We ran r²SCAN on amorphous Co56Hf18P14Fe12 (remark: a learned potential made the glass) and found that its vibrational contribution to the entropy at 300 K is 3.70 k_B per atom and its zero-point energy (ZPE) is 36.6 meV/atom.

When amorphous Co90P10 is calculated with r²SCAN (remark: a learned potential made the glass; some cells are partly ordered), the vibrational contribution to the entropy at 300 K is 3.50 k_B per atom and the zero-point energy (ZPE) is 38.0 meV/atom.

When amorphous (ZnO)0.57(SiO2)0.22(SnO2)0.21 is calculated with r2SCAN+rVV10 (remark: a learned potential made the glass), the vibrational contribution to the entropy at 300 K is 2.42 k_B per atom and the zero-point energy (ZPE) is 72.8 meV/atom.

When amorphous W55P24Si21 is calculated with r²SCAN (remark: a learned potential made the glass), the vibrational contribution to the entropy at 300 K is 3.57 k_B per atom and the zero-point energy (ZPE) is 41.1 meV/atom.

When amorphous Ge30Sb16Te48Se6 (at.%) is calculated with r2SCAN+rVV10 (remark: a learned potential made the glass), the vibrational contribution to the entropy at 300 K is 5.64 k_B per atom and the zero-point energy (ZPE) is 19.9 meV/atom.

When amorphous Ga5Ge23Se72 (at.%) is calculated with r2SCAN+rVV10 (remark: a learned potential made the glass), the vibrational contribution to the entropy at 300 K is 4.86 k_B per atom and the zero-point energy (ZPE) is 28.1 meV/atom.

When amorphous (SiO2)0.667(K2O)0.193(P2O5)0.14 is calculated with r2SCAN+rVV10 (remark: a learned potential made the glass), the vibrational contribution to the entropy at 300 K is 2.20 k_B per atom and the zero-point energy (ZPE) is 93.6 meV/atom.

When amorphous (In2O3)0.709(WO3)0.291 is calculated with r2SCAN+rVV10 (remark: a learned potential made the glass), the vibrational contribution to the entropy at 300 K is 2.68 k_B per atom and the zero-point energy (ZPE) is 63.5 meV/atom.

We ran r²SCAN on amorphous Co74B21Cr5 (remark: a learned potential made the glass) and found that its vibrational contribution to the entropy at 300 K is 2.99 k_B per atom and its zero-point energy (ZPE) is 49.0 meV/atom.

We ran r2SCAN+rVV10 on amorphous Si34Te66 (at.%) (remark: a learned potential made the glass) and found that its vibrational contribution to the entropy at 300 K is 4.91 k_B per atom and its zero-point energy (ZPE) is 31.4 meV/atom.

When amorphous (Al2O3)0.449(SiO2)0.551 is calculated with r2SCAN+rVV10 (remark: a learned potential made the glass), the vibrational contribution to the entropy at 300 K is 1.65 k_B per atom and the zero-point energy (ZPE) is 96.6 meV/atom.

We ran r2SCAN+rVV10 on amorphous Ge36Se42S22 (at.%) (remark: a learned potential made the glass) and found that its vibrational contribution to the entropy at 300 K is 4.38 k_B per atom and its zero-point energy (ZPE) is 33.1 meV/atom.